Calculated properties

* cubic SrF2: DFT (PBEsol) unit cell volume (Z = 4) 191.9 Å³, volume per atom 15.99 Å³
* rhombohedral Co2PI in R-3m: DFT (PBEsol) unit cell volume (hexagonal axes) 180.5 Å³, number of formula units Z 3
* rhombohedral Ti2Pt2GeSi in R3m: rev-vdW-DF2 unit cell volume (hexagonal axes) 313.6 Å³, number of formula units Z 3, volume per atom 17.42 Å³
* trigonal CdZn3Se2Te2 in P3m1: PET-MAD-S 1.6 (machine-learned potential) unit cell volume 216.9 Å³, number of formula units Z 1
* cubic Sr2AuAs in Fm-3m: DFT (PBEsol) unit cell volume 422.9 Å³, number of atoms in the cell 16
* cubic CdZn3Se4 in P-43m: DFT (PBEsol) unit cell volume 189.6 Å³, number of formula units Z 1
* orthorhombic K2HfF6 in Cmcm: r2SCAN+rVV10 unit cell volume (36 atoms) 500.8 Å³
* orthorhombic ScFe4Si2 in Pnnm: r2SCAN meta-GGA unit cell volume (14 atoms) 184.5 Å³
* FrYTe2 in P63/mmc: mBEEF unit cell volume 331.8 Å³, number of formula units Z 2
* tetragonal YMnPd2Sb2 in P-4m2: DFT (PBE) unit cell volume (6 atoms) 134.0 Å³, volume per atom 22.33 Å³
* tetragonal YGaAl2N4 in P-42m: r2SCAN meta-GGA unit cell volume (Z = 1) 99.96 Å³
* monoclinic Ca2HfZrAs4 in P2/m: HSE06 hybrid DFT unit cell volume 183.2 Å³, number of formula units Z 1